DFT results

Formula & Method & Remark & Lattice vibrational entropy at 300 K [k_B per atom] & Zero-point vibrational energy [meV atom⁻¹] \\
\hline
niobium tantalum zinc tellurium oxide glass (Nb0.66Ta0.13Zn0.08Te0.13O2.315) & r2SCAN+rVV10 & a learned potential made the glass & 2.45 & 70.0 \\
glassy Fe-Co-P (17 at.% Co and 11 at.% P, balance Fe) & r2SCAN meta-GGA & a learned potential made the glass; some cells are partly ordered & 3.45 & 38.6 \\
silicon potassium calcium oxide glass (Si0.6K0.21Ca0.19O1.495) & r2SCAN+rVV10 & a learned potential made the glass; the cells have voids & 2.19 & 87.9 \\
silicon aluminum magnesium oxide glass (Si0.46Al0.31Mg0.23O1.615) & r2SCAN+rVV10 & a learned potential made the glass & 1.73 & 94.7 \\
Hf23.3Sc9.2Si5.6Al2O29.9N29.9 glass & r2SCAN+rVV10 & a learned potential made the glass & 2.24 & 74.8 \\
glassy Zr-Ni (38 at.% Ni, balance Zr) & r2SCAN meta-GGA & a learned potential made the glass & 4.47 & 26.7 \\
aluminum zirconium magnesium oxide glass (Al0.6Zr0.26Mg0.14O1.56) & r2SCAN+rVV10 & a learned potential made the glass & 1.82 & 82.4 \\
tantalum magnesium oxide glass (Ta0.64Mg0.36O1.96) & r2SCAN+rVV10 & a learned potential made the glass & 2.35 & 72.0 \\
Si28.8Al8.1O49.9N13.3 glass & r2SCAN+rVV10 & a learned potential made the glass & 1.55 & 103 \\
amorphous Hf67Zr25Al8 oxide & r2SCAN+rVV10 & a learned potential made the glass & 2.33 & 69.3 \\
hafnium tantalum silicon oxide glass (Hf0.58Ta0.3Si0.12O2.15) & r2SCAN+rVV10 & a learned potential made the glass & 2.36 & 73.4 \\
Si-B-O glass (cation ratio Si:B = 94:6) & r2SCAN+rVV10 & a learned potential made the glass & 1.67 & 106 \\
Al23.6B21.8O27.9N26.8 glass & r2SCAN+rVV10 & a learned potential made the glass & 1.31 & 114 \\
S-Ge-Sb-Se glass (22 at.% Ge, 20 at.% Sb and 19 at.% Se, balance S) & r2SCAN+rVV10 & a learned potential made the glass & 4.44 & 32.3 \\
amorphous Si51B34Ge15 oxide & r2SCAN+rVV10 & a learned potential made the glass; the cells have voids & 1.77 & 109 \\
amorphous Hf85Si15 oxynitride with 42% N & r2SCAN+rVV10 & a learned potential made the glass & 2.36 & 73.4 \\